First-principles data

Compound	Symmetry	Theory	Volume of the conventional unit cell [Å³]	Number of formula units Z
MgIrAgIn	F-43m	MACE-MPA-0 (machine-learned potential)	277.9	4